Computed values

We ran r2SCAN+D3(BJ) on NbOClBr2 (space group C2) (-2.4% uniaxial strain along [100]) and found that its maximum distance from Nb to its first-shell neighbors is 1.778 Å and its mean transverse normal strain is 0.226 %.